First-principles data

| Formula | Symmetry | Method | Result |
|---|---|---|---|
| CsCl-type SrCd | - | revPBE | volume of the unit cell (2 atoms) 70.53 Å³; volume per atom 35.26 Å³ |
| RbYS2 | R3m | TM | volume of the unit cell (hexagonal axes) 323.5 Å³; number of atoms in the cell 12 |